ZnIn2SiN4 (I-42m) by SOGGA => unit-cell volume (16 atoms) 201.7 Å³
TiPd$_{2}$Zn (P4/mmm, no. 123) by DFT (PBEsol) => unit-cell volume (4 atoms) 58.19 Å³
TiV (Cmmm) by r2SCAN+D3(BJ) => unit-cell volume (4 atoms) 58.82 Å³
NbWMoFe (Imm2, no. 44) by DFT (PBEsol) => unit-cell volume (8 atoms) 117.7 Å³
LuCo$_{4}$As$_{2}$ (Pmn2$_{1}$, no. 31) by DFT (PBE) => unit-cell volume (Z = 2) 190.7 Å³
SrMgO$_{2}$ (P4/nmm, no. 129) by DFT (r2SCAN) => unit-cell volume (Z = 2) 109.3 Å³
K$_{2}$TaNbO$_{6}$ (C2, no. 5) by DFT (r2SCAN) => unit-cell volume 316.9 Å³, number of formula units Z 2
PbBi2S2Te2 (I-4m2) by DFT (PBE) => unit-cell volume (Z = 2) 440.8 Å³
Sc$_{4}$PdGa$_{3}$ (P4/mmm, no. 123) by PET-OMat-S (machine-learned potential) => unit-cell volume (8 atoms) 150.3 Å³
SiC (P$\bar{6}$m2, no. 187) by DFT (PBE) => unit-cell volume (Z = 1) 18.39 Å³
GaAl$_{2}$F$_{9}$ (P4/mmm, no. 123) by DFT (PBE) => unit-cell volume 152.8 Å³, number of formula units Z 1
MgPt$_{3}$N$_{3}$F$_{3}$ (Pm, no. 6) by DFT (LDA) => unit-cell volume (Z = 1) 128.1 Å³
ordered ZnS$_{0.75}$Se$_{0.25}$ (P$\bar{4}$m2, no. 115) by DFT (r2SCAN) => unit-cell volume (8 atoms) 162.6 Å³
Na3TeH (Pm-3m) by DFT (LDA) => unit-cell volume (5 atoms) 98.36 Å³
PdF$_{4}$ (Fdd2, no. 43) by DFT (r2SCAN) => unit-cell volume (Z = 8) 500.0 Å³
RbGaGe4Se10 (P-1) by r2SCAN+rVV10 => unit-cell volume 978.2 Å³, number of atoms in the cell 32
La$_{3}$ZrO (Pm$\bar{3}$m, no. 221) by DFT (PBEsol) => unit-cell volume 125.1 Å³, number of atoms in the cell 5, volume per atom 25.02 Å³
Th$_{2}$Ni$_{2}$Sn (Cmmm, no. 65) by DFT (r2SCAN) => unit-cell volume 219.5 Å³, number of atoms in the cell 10
LuYSn$_{6}$ (P4/mmm, no. 123) by DFT (PBE) => unit-cell volume (8 atoms) 208.5 Å³, volume per atom 26.07 Å³
TiCu2Al (P4mm) by PET-OMAD-S (machine-learned potential) => unit-cell volume (Z = 1) 53.64 Å³
PdScO$_{2}$ (P6$_{3}$/mmc, no. 194) by r2SCAN+rVV10 => unit-cell volume 103.4 Å³, number of atoms in the cell 8
Sn$_{2}$PbTe$_{3}$ (C2/c, no. 15) by DFT (PBEsol) => unit-cell volume 760.0 Å³, number of atoms in the cell 24
NiMoO$_{4}$ (C2/m, no. 12) by r2SCAN+U => unit-cell volume (Z = 8) 625.4 Å³, volume per atom 13.03 Å³
AgCu$_{2}$AsTe$_{4}$ (I$\bar{4}$2m, no. 121) by r2SCAN+rVV10 => unit-cell volume 440.5 Å³, number of atoms in the cell 16, volume per atom 27.53 Å³
I (P2/c, no. 13) by DFT (LDA) => unit-cell volume (4 atoms) 152.4 Å³
TaNbCo$_{6}$ (P4/mmm, no. 123) by SevenNet-0 (machine-learned potential) => unit-cell volume 96.79 Å³, number of formula units Z 1, volume per atom 12.10 Å³
InAlW2O8 (P-3m1) by AM05 => unit-cell volume 199.8 Å³, number of formula units Z 1, volume per atom 16.65 Å³
In$_{34}$GaBi$_{33}$O (P1, no. 1) by DFT (r2SCAN) => unit-cell volume (69 atoms) 2162 Å³
SnPtS$_{4}$ (Imma, no. 74) by PET-OMAD-S (machine-learned potential) => unit-cell volume 524.6 Å³, number of formula units Z 4
Sb$_{2}$O$_{2}$Se (I4/mmm, no. 139) by DFT (PBEsol) => unit-cell volume (10 atoms) 165.2 Å³
VMoS$_{2}$Se$_{2}$ (P$\bar{6}$m2, no. 187) by r2SCAN+rVV10 => unit-cell volume (Z = 1) 114.8 Å³
GeSiC (I$\bar{4}$m2, no. 119) by GFN1-xTB (tight binding) => unit-cell volume 180.4 Å³, number of formula units Z 4